Calculated properties

According to HSE12, hexagonal NaBrF2 (space group #194) has a theoretical electronic band gap of 3.65 eV.
According to r²SCAN+rVV10, Bi4SiTe7 (space group P-3m1) has an E(VB) − E(VB−1) of 0.07 eV.
According to r²SCAN, MnGa2 (space group P4/mmm) has a shear modulus of 47 GPa and a Young's modulus E of 116 GPa.
According to r²SCAN, MnCuAuGa (space group F-43m) has a magnitude of the Mn spin magnetic moment with spin-orbit coupling of 4.00 μ_B and a total spin mag. moment incl. SO coupling of 4.06 μB per formula unit.
According to r²SCAN+rVV10, rhombohedral C8H24F6N2Tc (space group #148) has a distance between the nearest hydrogen and carbon atoms of 1.09 Å, a distance between the nearest nitrogen and carbon atoms of 1.49 Å and a distance between the nearest technetium and fluorine atoms of 1.94 Å.
At the r²SCAN+rVV10 with HSE06 band edges level, a lutetium niobate (010)/orthorhombic bismuth vanadate (010) heterostructure shows a VBM of the film relative to the substrate of -0.25 eV and a CBM of the film relative to the substrate of 1.41 eV.
At the r²SCAN level, tetragonal TaFeRh6 (space group #123) shows a B0 of 265 GPa.
According to r²SCAN, tetragonal Pd5Au2Zn (space group #139) has an electronic DOS at the Fermi energy of 0.63 per eV per atom.
According to r²SCAN+SOC, holes in Sm3AlC (space group Pm-3m) (remark: The undoped crystal's own electrons and holes change the coefficient by 10 μV/K or more up to 10²⁰ per cm³ at 300 K, up to 10²¹ at 600 K and up to 10²¹ at 900 K, and the second set's often at heavier doping and lower temperature too. Those values hang on the overlap, and on giving electrons and holes the same relaxation time. r2SCAN can close a real gap) has a 900 K Seebeck coefficient when doped to 1e+18 carriers per cubic centimeter of 17 μV/K, a 900 K Seebeck coefficient when doped to 1e+19 carriers per cubic centimeter of 17 μV/K, a 900 K Seebeck coefficient when doped to 1e+20 carriers per cubic centimeter of 24 μV/K and a 900 K Seebeck coefficient when doped to 1e+21 carriers per cubic centimeter of 76 μV/K.
At the r²SCAN level, a-Al2O3 with a crystalline W3Pt overlayer, interfacial oxygen 4.5 nm⁻² (remark: a learned potential made the glass; this method failed its lab check) shows an effective gate work function φm,eff of 4.680 eV.
At the r²SCAN level, tetragonal YCuAs2 (space group #139) shows a heat of formation of -0.92 eV atom⁻¹.
According to r²SCAN, La(OH)2F (space group P21/m) has a La 5d orbital occupancy per atom of 1.0, an occupied La 5d band center relative to the valence band maximum of -2.56 eV, a La 4f orbital occupancy per atom of 0.2, an occupied La 4f band center relative to the valence band maximum of -1.71 eV, an O 2p orbital occupancy per atom of 4.9 and an occupied O 2p band center relative to the valence band maximum of -1.91 eV.
According to r²SCAN with HSE06 band edges, Ba_Cs in rhombohedral CsMgH3 (space group #166) (6c site (0, 0, 0.21), in equilibrium with the host's decomposition products) (remark: further charges may be stable) has an E_f(q = +1, EF = E_VBM) of -2.25 eV and an E_f(q = -1, EF = E_VBM) of 5.99 eV.
At the r²SCAN shifted to the HSE06 gap level, Mg5ZnO6 (space group C2/m) shows a refractive index in the long-wavelength limit of 1.74, an electronic contribution to the dielectric constant of 3.03, a refractive index at 589 nm of 1.76, a Δn(λ → ∞) of 0.001, a 589 nm birefringence of 0.001 and an Abbe no. of 59.
According to r²SCAN+rVV10 with HSE06 band edges, a magnesium dititanate (001)/BaAgSb(10-10) heterostructure has a VBM of the film relative to the substrate of -3.44 eV and a CBM of the film relative to the substrate of 0.653 eV.
At the r²SCAN level, monoclinic Y2Rh2Zn (space group #15) shows a bare conduction-electron plasma energy Ep of 2.98 eV, a smallest principal value of unscreened ħω_p of 2.82 eV, a lowest bulk plasmon energy of 11.93 eV, a solar absorptance αs (opaque) of 44 %, a daylight transmittance of a 10 nm film of 25 % and a hyperbolic bandwidth of 0.00 eV.